DFT results

PBEsol predicts that Mg3ZnTe4 (space group Cmmm) has a conventional cell volume (16 atoms) of 404.7 Å³.
PBE gives monoclinic Zn2MgO3 (space group Cm) a conventional cell volume of 295.7 Å³, a number of atoms in the cell of 24 and a volume per atom of 12.32 Å³.
PET-OMat-S (machine-learned potential) gives tetragonal ScPrSb (space group I4/mmm) a conventional cell volume of 335.8 Å³, a number of atoms in the cell of 12 and a volume per atom of 27.98 Å³.
r²SCAN+rVV10 predicts that hexagonal CuK5As2 (space group P63/mmc) has a conventional cell volume of 521.4 Å³ and a number of atoms in the cell of 16.